Crystal; Symmetry; Method; Result
Fe₆NiGe; No. 123; DFT-PBEsol; "conventional cell volume (Z = 1) 90.66 Å³; volume per atom 11.33 Å³"
NbSiSb; No. 129; DFT-r2SCAN; "conventional cell volume (Z = 2) 109.7 Å³; volume per atom 18.29 Å³"
TiWAl₂; No. 47; DFT-PBEsol; conventional cell volume (Z = 1) 61.15 Å³
MoIr₂; No. 191; DFT-r2SCAN; "conventional cell volume 44.73 Å³; number of atoms in the cell 3; volume per atom 14.91 Å³"